{"compound": "Lu2Zr4Ga3N3", "space_group": "Cmcm", "system": "partner: Cu(111)", "method": "r²SCAN+rVV10", "r2SCAN+rVV10 work of adhesion W_ad with Cu(111) [J/m2]": 3.96, "wetting ratio W_ad/2γ with Cu(111) (r²SCAN+rVV10)": 1.06}